1. silver tetrabromomercurate (space group I-4): r2SCAN+SOC unit cell volume 443.1 Å³, number of atoms in the cell 14, volume per atom 31.65 Å³
2. WGeSi (space group Cmmm): DFT (PBE) unit cell volume 174.8 Å³, number of atoms in the cell 12, volume per atom 14.56 Å³
3. Cu8PdPt (space group P4/m): DFT (r2SCAN) volume of the unit cell (Z = 1) 122.6 Å³
4. Pt₅TiP (space group P4/mmm): DFT (r2SCAN) unit cell volume 106.4 Å³, number of formula units Z 1
5. Rb2CuInBr6 (space group I4/m): r2SCAN+rVV10 unit-cell volume 593.8 Å³, number of formula units Z 2, volume per atom 29.69 Å³
6. CSi₅ (space group I-4m2): GFN1-xTB (tight binding) unit cell volume 214.3 Å³, number of atoms in the cell 12
7. Ni₂TbSi₂ (space group I4/mmm): DFT (r2SCAN) cell volume V (10 atoms) 148.3 Å³, volume per atom 14.83 Å³
8. Sc8Sn (space group I4/mmm): DFT (r2SCAN) unit cell volume 436.1 Å³, number of atoms in the cell 18
9. GaY₂As₃ (space group P-6m2): DFT (PBEsol) unit cell volume (Z = 1) 136.1 Å³
10. CuNi₃Li₂Ge₂ (space group R3m): DFT (r2SCAN) unit cell volume (hexagonal axes) 272.9 Å³, number of atoms in the cell 24
11. Ni₇Ru (space group Fm-3m): SevenNet-0 (machine-learned potential) cell volume 360.5 Å³, number of atoms in the cell 32
12. Cd5ZnS6 (space group C2/m): DFT (PBE) cell volume V (24 atoms) 493.0 Å³